Calculated properties

r2SCAN+rVV10 run on TaN (10-11) [P-62m]/CsPbF3 (100) interface finished: closest atomic contact across the interface = 1.96 angstrom, interface dipole = 0.85 eV